Calculated properties

crystal & space group & case & method & remark & formation energy [eV] \\
\hline
monoclinic TiCuLaSrO6 & P2/c, monoclinic & neutral O monovacancy (V_O), μ_O at the O-rich limit & r2SCAN meta-GGA & - & 0.47 \\
rhombohedral Al3AgNi & R3m, rhombohedral & neutral Ni monovacancy (V_Ni), 35-atom supercell, referenced to the pure elements & PET-OMat-S (machine-learned potential) & - & 0.83 \\
wurtsalt ZrZnN2 & - & neutral Zr monovacancy (V_Zr), μ_Zr at the Zr-rich limit & r2SCAN meta-GGA & - & 10.03 \\
monoclinic ThRb2Cl2I4 & C2/m, monoclinic & neutral interstitial O (O_i), 36-atom supercell, referenced to the pure elements & MACE-MPA-0+D3(BJ) (machine-learned potential) & - & -1.33 \\
ScHfPd6 & P63/mmc & neutral Pd vacancy (site 1 of 2), 32-atom cell, from the pure elements & r2SCAN meta-GGA & - & 1.90 \\
ZrTe3 (zirconium tritelluride) & - & neutral Zr monovacancy (V_Zr) in a sheet, Te-rich limit, 32-atom supercell & r2SCAN+SOC & doubtful: it includes the strain energy of another functional's geometry & 1.44 \\
tetragonal InAgMg14 & P4/mmm, tetragonal & neutral Mg monovacancy (V_Mg) (site 4 of 5), 32-atom supercell, referenced to the pure elements & WC & doubtful: it includes the strain energy of another functional's geometry & 1.03 \\
monoclinic GaMgAgSe3 & Cm, monoclinic & neutral Ag monovacancy (V_Ag), μ_Ag at the Ag-rich limit & r2SCAN+rVV10 & - & 0.55 \\